Bi₂CdGeO₆ [P2₁/c] / r²SCAN / unit cell volume (Z = 4): 604.4 Å³
HgYAuGa [F-43m] / HSE / unit cell volume (16 atoms): 331.9 Å³
Hf₃TaPd₅ [P4/nmm] / r²SCAN / cell volume V (Z = 2): 311.0 Å³
Ge3Sc2SeTe5 [R3m] / rVV10 / unit cell volume (hexagonal axes): 958.4 Å³ / number of formula units Z: 3
Mn₂PtNi [Pmmm] / RPBE (remark: doubtful) / unit-cell volume: 49.46 Å³ / number of formula units Z: 1
Li₃Ga₂H₈(BH₄) [C2] / r²SCAN / unit-cell volume: 391.0 Å³ / number of formula units Z: 2
Cs₂KCoH₆ [Fm-3m] / r²SCAN / unit cell volume (Z = 4): 648.4 Å³
lutetium orthotantalate [P2₁/c] / GGA-PBE / unit cell volume (24 atoms): 302.5 Å³